First-principles data

With DFT (r2SCAN), we obtain for orthorhombic zirconium molybdate an electron self-trapping energy of 0.44 eV, a self-trapped electron level depth of 1.56 eV and an E_CBM − E_level for an electron self-trapped on molybdenum of 1.56 eV.

With DFT (r2SCAN), we obtain for potassium orthovanadate (K3VO4) (space group Pnma, no. 62) an electron self-trapping energy of 0.90 eV, a self-trapped electron level depth of 1.98 eV and an E_CBM − E_level for an electron self-trapped on vanadium of 1.98 eV.